Calculated properties

With HSE06, we obtain for monoclinic Li4Fe6O11 in C2 a unit cell volume (Z = 2) of 495.2 Å³.
Calculations on orthorhombic BaTe2O6 in Cmcm with PBEsol yield a volume of the conventional unit cell of 527.4 Å³, a number of atoms in the cell of 36 and a volume per atom of 14.65 Å³.